{"compound": "C15 CeOs₂", "method": "DFT (r2SCAN)", "volume of the conventional unit cell (24 atoms) [Å³]": 437.5, "volume per atom [Å³]": 18.23}
{"compound": "ordered Hf₀.₅Ti₀.₅Nb₄", "space_group": "Cmmm, orthorhombic", "method": "DFT (r2SCAN)", "unit cell volume (20 atoms) [Å³]": 365.5, "volume per atom [Å³]": 18.28}
{"compound": "Sn₃O", "space_group": "R32, rhombohedral", "method": "MACE-MPA-0 (machine-learned potential)", "remark": "doubtful: it relaxed to a cell whose proportions differ from the given one's by over 8%", "volume of the conventional unit cell (hexagonal axes, 48 atoms) [Å³]": 1152}
{"compound": "LaBi₂SbO₆", "space_group": "Cmc2₁, orthorhombic", "method": "DFT-PBEsol", "volume of the unit cell (40 atoms) [Å³]": 604.4, "volume per atom [Å³]": 15.11}
{"compound": "ordered Hf₂.₅Ti₀.₅MoGa₂", "space_group": "Cm, monoclinic", "method": "DFT (r2SCAN)", "unit cell volume [Å³]": 425.7, "number of atoms in the cell": 24}
{"compound": "La₂AgZn₆", "space_group": "Fm3̄m, cubic", "method": "DFT (r2SCAN)", "unit cell volume (Z = 4) [Å³]": 738.0}
{"compound": "MoSn₂", "space_group": "P6₂22, hexagonal", "method": "MACE-MPA-0 (machine-learned potential)", "unit-cell volume (9 atoms) [Å³]": 176.8}
{"compound": "LiOsPt", "space_group": "P3m1, trigonal", "method": "DFT (r2SCAN)", "unit-cell volume [Å³]": 166.4, "number of atoms in the cell": 12}
{"compound": "Ti₃Zr₃C₄", "space_group": "P3m1, trigonal", "method": "DFT (r2SCAN)", "unit cell volume [Å³]": 141.4, "number of formula units Z": 1, "volume per atom [Å³]": 14.14}
{"compound": "GaBAs₂", "space_group": "R3m, rhombohedral", "method": "DFT-PBEsol", "cell volume V (hexagonal axes) [Å³]": 215.8, "number of formula units Z": 3}
{"compound": "BaSrZrNbO6", "space_group": "P4mm", "method": "PET-OMAD-S (machine-learned potential)", "volume of the unit cell [Å³]": 138.1, "number of atoms in the cell": 10}
{"compound": "AgCuHgSiS₄", "space_group": "I4̄, tetragonal", "method": "PBEsol+D3", "conventional cell volume (16 atoms) [Å³]": 314.0}
{"compound": "CaMgGa₃", "space_group": "I4̄m2, tetragonal", "method": "AM05", "unit-cell volume [Å³]": 203.9, "number of formula units Z": 2, "volume per atom [Å³]": 20.39}
{"compound": "Sr₂NH", "space_group": "R3̄m, rhombohedral", "method": "PBE+D4", "unit cell volume (hexagonal axes) [Å³]": 233.9, "number of formula units Z": 3}
{"compound": "MgSnO2", "space_group": "P4mm", "method": "PBE+D3(BJ)", "volume of the unit cell [Å³]": 68.37, "number of formula units Z": 1}
{"compound": "K₂AcBiTe₄", "space_group": "P2/m, monoclinic", "method": "DFT-PBEsol", "unit cell volume (Z = 1) [Å³]": 305.7}
{"compound": "Kr", "space_group": "Fm3̄m, cubic", "method": "r2SCAN+D3(BJ)", "volume of the conventional unit cell (4 atoms) [Å³]": 185.2}
{"compound": "CsPt₃Bi₃", "space_group": "P3̄m1, trigonal", "method": "r2SCAN+rVV10", "conventional cell volume (7 atoms) [Å³]": 232.8, "volume per atom [Å³]": 33.25}
{"compound": "RaAu₂SnS₄", "space_group": "I222, orthorhombic", "method": "DFT (r2SCAN)", "unit cell volume (16 atoms) [Å³]": 442.4}
{"compound": "ZnN₂F₂", "space_group": "C2/m, monoclinic", "method": "r2SCAN+D3(BJ)", "cell volume (Z = 2) [Å³]": 137.9}
{"compound": "marcasite FeS₂", "method": "DFT (LDA)", "unit cell volume [Å³]": 77.22, "number of formula units Z": 2}
{"compound": "ordered Cs₀.₅Rb₁.₅HBr", "space_group": "I4/mmm, tetragonal", "method": "SevenNet-0 (machine-learned potential)", "unit cell volume [Å³]": 665.4, "number of atoms in the cell": 16, "volume per atom [Å³]": 41.59}
{"compound": "Bi₃Sb", "space_group": "Pm, monoclinic", "method": "DFT-PBEsol", "unit-cell volume [Å³]": 134.1, "number of formula units Z": 1}
{"compound": "TiGa12", "space_group": "Im-3", "method": "PET-OMat-S (machine-learned potential)", "conventional cell volume (Z = 2) [Å³]": 469.1}
{"compound": "CoPt₄Ni₃", "space_group": "P4mm, tetragonal", "method": "PET-OMat-S (machine-learned potential)", "unit-cell volume [Å³]": 107.1, "number of formula units Z": 1}
{"compound": "La₂MnNiO₆", "space_group": "Fm3̄m, cubic", "method": "MACE-MPA-0 (machine-learned potential)", "cell volume [Å³]": 476.8, "number of formula units Z": 4, "volume per atom [Å³]": 11.92}
{"compound": "LuBi", "space_group": "Pm3̄m, cubic", "method": "DFT (r2SCAN)", "unit cell volume [Å³]": 55.63, "number of atoms in the cell": 2}
{"compound": "PdNiGeSi", "space_group": "Pmn21", "method": "PET-OMat-S (machine-learned potential)", "unit cell volume (Z = 2) [Å³]": 115.3}
{"compound": "CoH₃AsO₆", "space_group": "P2₁, monoclinic", "method": "r2SCAN+rVV10", "cell volume V [Å³]": 185.7, "number of atoms in the cell": 22}
{"compound": "MgAgBi", "space_group": "F-43m", "method": "r2SCAN+rVV10", "volume of the conventional unit cell [Å³]": 293.0, "number of atoms in the cell": 12, "volume per atom [Å³]": 24.42}
{"compound": "Cu₄Bi₂O", "space_group": "P1, triclinic", "method": "r2SCAN+rVV10", "conventional cell volume (77 atoms) [Å³]": 1274}
{"compound": "ZnSnSbBi", "space_group": "R3m", "method": "DFT (r2SCAN)", "volume of the conventional unit cell (hexagonal axes, Z = 3) [Å³]": 396.8}